Calculated properties

Formula; Space group; Theory; Volume of the unit cell (Z = 1) [Å³]
La8Cu7AsO24; Pm-3m; r2SCAN+U; 459.6